We ran DFT-PBEsol on tetragonal SrAgMnAs2 in I-4m2, no. 119 and found that its volume of the unit cell (Z = 2) is 209.1 Å³ and its volume per atom is 20.91 Å³. When KCsLiVTe4 in I-4 is calculated with PET-MAD-S 1.6+D3(BJ) (machine-learned potential), the cell volume V is 599.0 Å³ and the number of atoms in the cell is 16. We ran DFT-r2SCAN on Ca16BiAl23O52 in I-4 and found that its cell volume is 2734 Å³ and its number of formula units Z is 2. We ran DFT-r2SCAN on orthorhombic HfCoCuAl in Pmm2, no. 25 and found that its unit-cell volume is 57.26 Å³ and its number of formula units Z is 1. When rhombohedral IrSF in R3m, no. 160 is calculated with HSE06+D3, the volume of the unit cell (hexagonal axes, Z = 3) is 144.3 Å³. When β-niobium subnitride is calculated with PET-MAD-S 1.6 (machine-learned potential), the unit cell volume (Z = 3) is 121.8 Å³. We ran DFT (LDA) on trigonal iridium ditelluride (IrTe2) in P-3m1, no. 164 and found that its volume of the unit cell (3 atoms) is 70.39 Å³. We ran Stillinger-Weber (force field) on Cd2STe in P3m1 and found that its unit cell volume is 116.5 Å³ and its number of formula units Z is 1.